DFT results

* Y2Mn2N3Cl3 (space group P-6m2): PBE+U (remark: another spin order may be lower) total magnetic moment 7.71 μB per formula unit
* PbSc2Te3Se (space group Pnma): r²SCAN total magnetic moment 0.00 μB per formula unit
* K2Na3B3 (space group Cmce): r²SCAN total magnetic moment 0.00 μB per formula unit
* TiMoPt2 (space group P4/nmm): r²SCAN total magnetic moment 0.00 μB per formula unit
* VAsBr (space group P3m1): PBE+D3(BJ) (remark: another spin order may be lower) total magnetic moment 0.71 μB per formula unit
* Ru4Pt3 (space group I4/mmm): r²SCAN total magnetic moment 0.00 μB per formula unit
* TaMo2Si6 (space group I4/mmm): r²SCAN total magnetic moment 0.00 μB per formula unit
* SnReSe4 (space group P-3m1): LDA (remark: another spin order may be lower) total magnetic moment 0.8 μB per formula unit